First-principles data

1. rhombohedral AlAu4MgZn2 (space group R-3m, #166): DFT (r2SCAN) volume 16.1 Å³ per atom
2. tetragonal GaIn3Rh4(001) slab (space group P4/mmm, #123), top layer a half layer of In, then Rh and In: DFT (r2SCAN) surface energy 1.62 J/m²
3. amorphous Si0.9Ba0.1O1.9 on GaN: r2SCAN with hybrid band edges (remark: a learned potential made the glass) hole barrier 1.448 eV
4. monoclinic BrHIRb (space group Pm, #6): r2SCAN+rVV10 quadrupole coupling size (H) 0.037 MHz, highest NQR line (H) 0.028 MHz, field gradient Vzz (I) 32.2 ×10²¹ V/m², field gradient's asymmetry (I) 0.01, quadrupole coupling size (I) 535 MHz, highest NQR line (I) 160 MHz
5. Sr2Mn2O5 (space group Cmmm): r2SCAN+U shifted to the HSE06 gap refractive index at 589 nm (along a) 2.34, refractive index at 589 nm (along b) 2.48, refractive index at 589 nm (along c) 2.24
6. orthorhombic NbTa2Ti5 (space group Fmm2, #42): DFT (r2SCAN) quadrupole coupling size (Nb) 40.1 MHz, highest NQR line (Nb) 6.16 MHz
7. Zr2GaC (space group R-3m), (11-20) surface, 8.2 Å film: DFT (PBEsol) surface energy 2.34 J/m²
8. tetragonal Ir3NiSb4Sr2 (space group P-4m2, #115), Ir-193 Mossbauer data: DFT (r2SCAN) mean isomer shift against Ir metal -0.19 mm/s